Simulation summary

Li₂PuMo₂O₁₀ [No. 2] / r²SCAN / effective density of valence states at 300 K 1.5e+21 per cm³ / distance to the next valence band of its spin 0.18 eV / distance to the valence top of the other spin 0.59 eV
MnFe₇(PO₄)₈ [No. 6] / r2SCAN+U / effective density of valence states at 300 K 4e+20 per cm³ / distance to the next valence band of its spin 0.19 eV / distance to the valence top of the other spin 0.14 eV
Ca₃Ni₂Si₄O₁₄ [No. 15] / r2SCAN+U / effective density of valence states at 300 K 7.2e+20 per cm³ / distance to the next valence band of its spin 0.00 eV / distance to the valence top of the other spin 0.01 eV
Ca₃Co(SeO₃)₄ [No. 88] / r2SCAN+U / effective density of valence states at 300 K 4.4e+20 per cm³ / distance to the next valence band of its spin 0.00 eV / distance to the valence top of the other spin 0.55 eV